DFT results

| Compound | Space group | Method | Result |
|---|---|---|---|
| Ag2BeSiS4 | I-4 | HSE06 | minimum direct CB1–CB2 splitting near the CBM (HSE06, up to 5 eV) 0.04 eV |
| Ni$_7$Fe$_5$ | Cmmm, #65 | r²SCAN | net magnetic moment μ 1.59 μB per atom |